Calculated properties

DFT (LDA) run on CaLaAgCu (F-43m) finished: volume of the unit cell = 366.1 Å³, number of atoms in the cell = 16, volume per atom = 22.88 Å³
DFT-r2SCAN run on K2Zn(CO3)2 (P-4) finished: conventional cell volume (11 atoms) = 200.9 Å³, volume per atom = 18.26 Å³
DFT-HSE06 run on LuMg2TaO6 (R3) finished: cell volume V (hexagonal axes) = 343.5 Å³, number of formula units Z = 3
DFT-r2SCAN run on Sn3TeSe3S2 (R3) finished: volume of the unit cell (hexagonal axes, 27 atoms) = 758.7 Å³
DFT-r2SCAN run on PtS (P4_2/mmc) finished: cell volume V (Z = 2) = 74.69 Å³, volume per atom = 18.67 Å³
vdW-DF3-opt2 run on half-Heusler HoAuPb finished: volume of the unit cell (Z = 4) = 308.3 Å³
DFT-r2SCAN run on NbFeCoGa (F-43m) finished: volume of the unit cell = 210.9 Å³, number of formula units Z = 4
DFT-PBE run on NaBa2 (I4/mmm) finished: unit cell volume = 338.6 Å³, number of atoms in the cell = 6, volume per atom = 56.43 Å³
r2SCAN+rVV10 run on Mg4CdS5 (C2/m) finished: unit cell volume = 360.8 Å³, number of atoms in the cell = 20
r2SCAN+U run on Ac2FeAlO6 (Fm-3m) finished: unit cell volume (Z = 4) = 482.8 Å³
r2SCAN+rVV10 run on C13H17BrCl2N2OPtS (P-1) finished: conventional cell volume = 827.6 Å³, number of formula units Z = 2
DFT-r2SCAN run on NaMg2Hf2C (P-3m1) finished: volume of the unit cell (Z = 1) = 126.3 Å³
DFT-PBEsol run on NiAgSe3 (C2/m) finished: cell volume V (20 atoms) = 386.3 Å³
DFT-r2SCAN run on Ni3Sn-type ZrNi3 finished: volume of the conventional unit cell (Z = 2) = 102.6 Å³
AM05 run on MoPtZn (P4mm) finished: cell volume (Z = 2) = 86.74 Å³, volume per atom = 14.46 Å³
DFT-PBEsol run on Na2SnCl6 (Fm-3m) finished: unit cell volume = 930.7 Å³, number of atoms in the cell = 36
r2SCAN+rVV10 run on RbBiBeS3 (P2_1/m) finished: conventional cell volume = 318.5 Å³, number of formula units Z = 2, volume per atom = 26.54 Å³
DFT-r2SCAN run on MgPd2Al2 (P-3m1) finished: cell volume V (Z = 1) = 83.35 Å³
DFT-r2SCAN run on CdGe2O5 (P-1) finished: unit cell volume = 179.8 Å³, number of atoms in the cell = 16, volume per atom = 11.24 Å³
PET-OMat-S (machine-learned potential) run on Zr2ZnSi2 (C2/c) finished: unit cell volume (20 atoms) = 340.1 Å³, volume per atom = 17.00 Å³
DFT-PBE run on Ta2VNb3C6 (C2/m) finished: cell volume V (24 atoms) = 262.9 Å³
N12 run on Ta2Ti2BiSb (I4mm) (remark: doubtful: it relaxed to a cell whose proportions differ from the given one's by over 8%) finished: volume of the conventional unit cell = 229.9 Å³, number of formula units Z = 2
DFT-r2SCAN run on SrMgSbF (P4/nmm) finished: cell volume V (8 atoms) = 188.5 Å³
DFT-r2SCAN run on CaZn (Pnma) finished: conventional cell volume (Z = 4) = 210.0 Å³, volume per atom = 26.25 Å³
DFT-HSE06 run on MoRh3Ga2 (P4/mmm) finished: cell volume V = 82.10 Å³, number of formula units Z = 1
r2SCAN+rVV10 run on C6H4CsNO3 (P2_1/c) finished: unit cell volume = 724.8 Å³, number of atoms in the cell = 60, volume per atom = 12.08 Å³
DFT-r2SCAN run on HfNb3N4 (Pmm2) finished: cell volume V = 86.83 Å³, number of formula units Z = 1
DFT-PBE run on Nd2Zn6Ge3 (P-62m) finished: conventional cell volume (11 atoms) = 209.3 Å³
DFT-PBEsol run on AgCd2BSe4 (I-4) finished: unit cell volume (Z = 2) = 372.4 Å³, volume per atom = 23.27 Å³
DFT-PBEsol run on BaTa2O6 (Pbam) finished: conventional cell volume (18 atoms) = 246.5 Å³
r2SCAN+rVV10 run on Os2B3 (P6_3/mmc) finished: conventional cell volume (Z = 2) = 95.10 Å³
DFT-r2SCAN run on La4Si7 (C2/m) finished: unit cell volume (44 atoms) = 1026 Å³